When LaMo₂Si₂N (#139) is calculated with LDA, the unit cell volume is 195.0 Å³ and the number of formula units Z is 2.